DFT results

We ran PBE+U on MgMn2V2O8 (space group Amm2) and found that its volume of the conventional unit cell is 338.3 Å³ and its number of atoms in the cell is 26.
We ran r²SCAN+rVV10 on CsBeCl3 (space group R3m) and found that its conventional cell volume (hexagonal axes, 15 atoms) is 423.4 Å³ and its volume per atom is 28.23 Å³.
When AgAl4 (space group P-6m2) is calculated with MACE-MPA-0 (machine-learned potential), the cell volume is 166.5 Å³ and the number of formula units Z is 2.
When MnRuNiGa (space group F-43m, no. 216) is calculated with HISS, the cell volume is 208.0 Å³ and the number of formula units Z is 4.
When Ca3GeN (space group Pm-3m) is calculated with r2SCAN, the volume of the unit cell is 110.1 Å³ and the number of atoms in the cell is 5.
We ran r2SCAN on Sr₉Sm₆Al₆Tc₄O₃₅ (space group Immm, no. 71) and found that its volume of the conventional unit cell (120 atoms) is 1457 Å³.
When Zn2NiO3 (space group P-3m1) is calculated with PBE, the unit cell volume is 59.25 Å³ and the number of formula units Z is 1.
We ran r2SCAN on lithium metaborate (LiBO₂) (space group Cc, no. 9) and found that its unit cell volume (Z = 12) is 343.2 Å³ and its volume per atom is 7.150 Å³.
We ran r2SCAN on La₂Cu₂In (space group Cmmm, no. 65) and found that its unit-cell volume is 244.2 Å³, its number of atoms in the cell is 10 and its volume per atom is 24.42 Å³.
We ran r²SCAN+rVV10 on LiICl₆ (space group C2/m, no. 12) and found that its unit cell volume is 405.4 Å³, its number of atoms in the cell is 16 and its volume per atom is 25.34 Å³.
We ran PET-OMat-S (machine-learned potential) on Cd₄TeS₃ (space group Pm-3m, no. 221) and found that its unit cell volume is 184.6 Å³ and its number of formula units Z is 1.
When ordered InTe₀.₂₅Se₀.₅S₀.₂₅ (space group Pm, no. 6) is calculated with PBE+D3(BJ), the volume of the unit cell is 240.7 Å³ and the number of atoms in the cell is 8.
When Ta₂Nb₅Mo₄ (space group C2/m, no. 12) is calculated with r2SCAN, the unit cell volume is 374.4 Å³ and the number of atoms in the cell is 22.
We ran PET-MAD-S 1.6 (machine-learned potential) on CuBiO2 (space group Immm) and found that its volume of the conventional unit cell is 260.7 Å³ and its number of formula units Z is 4.
When Al₇N₂P₃As₂ (space group Imm2, no. 44) is calculated with GFN1-xTB (tight binding), the unit cell volume (Z = 2) is 517.2 Å³.
When Ba₃Cu₂Si₄ (space group C2/m, no. 12) is calculated with PET-OMat-S (machine-learned potential), the cell volume (Z = 2) is 458.0 Å³ and the volume per atom is 25.44 Å³.